DFT results

compound & space group & method & mobility of holes at 600 K by AMSET [cm²/(V s)] & peak power factor with holes at 600 K by AMSET [μW/(cm K²)] & Seebeck coefficient with 10¹⁹ holes per cm³ at 600 K by AMSET [μV/K] & peak figure of merit with holes at 600 K for an assumed lattice & mobility of holes at 600 K by AMSET along the second-best axis [cm²/(V s)] & rate at which polar phonons scatter holes in the pure crystal at 600 K [per ps] \\
\hline
Sr4ZrN4 & P-1 & AMSET without the carriers' screening of phonons (r2SCAN's bands fitted to HSE06's, with spin-orbit coupling) & 1 & 1.7 & 478 & 0.10 & 1 & 458.1 \\
chalcopyrite As$_2$BeGe & - & AMSET without the carriers' screening of phonons (r2SCAN's bands fitted to HSE06's, with spin-orbit coupling) & 213 & 47.1 & 357 & 1.28 & 217 & 17.8 \\
Zr2N2S & P63/mmc & AMSET without the carriers' screening of phonons (r2SCAN's bands fitted to HSE06's, with spin-orbit coupling) & 37 & 3.9 & 250 & 0.20 & 33 & 92.9 \\